First-principles data

Ta5Ni21Pt5Te10 (I4) by DFT (r2SCAN) => volume of the unit cell (82 atoms) 1418 Å³
MoGeSi (I4mm) by DFT (r2SCAN) => unit cell volume 85.14 Å³, number of formula units Z 2
CoAs2 (P2_1/c) by PET-OMat-S (machine-learned potential) => cell volume 188.0 Å³, number of atoms in the cell 12
Ru2Be (Fddd) by DFT (LDA) => volume of the unit cell (Z = 16) 533.3 Å³
CaV2Al2O7 (C2/c) by PBE+U => unit cell volume 670.6 Å³, number of formula units Z 4
WZrO4 (Imm2) by DFT (PBEsol) => unit cell volume 238.1 Å³, number of formula units Z 2
LaRhIr (Imma) by DFT (r2SCAN) => unit cell volume (Z = 4) 226.2 Å³
rock-salt VH by DFT (PBEsol) => volume of the unit cell 59.30 Å³, number of atoms in the cell 8